BaSrTe2 (R-3m, no. 166)
functional: r2SCAN
volume of the conventional unit cell (hexagonal axes): 489.9 Å³
number of formula units Z: 3

CaCuGe (P63/mmc, no. 194)
functional: r2SCAN
cell volume V (Z = 2): 123.4 Å³
volume per atom: 20.56 Å³

rhombohedral SbI3 (R-3, no. 148)
functional: r²SCANh
cell volume (hexagonal axes, Z = 6): 1084 Å³

ZrSc5N6 (C2/m)
functional: PET-OMat-S (machine-learned potential)
cell volume: 278.7 Å³
number of atoms in the cell: 24
volume per atom: 11.61 Å³

CaSrTi2O6 (Pmm2, no. 25)
functional: rigid-ion Morse (force field)
remark: doubtful
volume of the unit cell: 117.3 Å³
number of formula units Z: 1
volume per atom: 11.73 Å³

CoCrF4 (Cmmm, no. 65)
functional: SevenNet-l3i5 (machine-learned potential)
unit-cell volume (12 atoms): 151.5 Å³

Y2AsP (P4/mmm, no. 123)
functional: MS-B86bl
unit-cell volume: 95.91 Å³
number of formula units Z: 1

Si3B3O9N (P-6c2, no. 188)
functional: r2SCAN
unit cell volume (32 atoms): 359.4 Å³

KAu3Si (R-3m, no. 166)
functional: r2SCAN
conventional cell volume (hexagonal axes, Z = 6): 741.0 Å³
volume per atom: 24.70 Å³

HfV2Al4 (I4/mmm, no. 139)
functional: r²SCAN-L
unit-cell volume (Z = 2): 216.2 Å³

WTiSe3Te (P3m1, no. 156)
functional: r²SCAN+rVV10
volume of the unit cell (12 atoms): 269.8 Å³

Fe2Ni (P-3m1, no. 164)
functional: MACE-MPA-0 (machine-learned potential)
volume of the conventional unit cell (3 atoms): 34.93 Å³